{"formula": "In2Rh", "sg": "Fm-3m", "case": "(111) surface, d_slab = 7.2 Å", "xc": "PBEsol+DMFT", "electronic heat capacity coefficient γ [mJ/(mol K²)]": 7.929}
{"formula": "Fe3GaIn2", "sg": "P4/mmm", "xc": "PBEsol+DMFT", "electronic heat capacity coefficient γ [mJ/(mol K²)]": 78.30}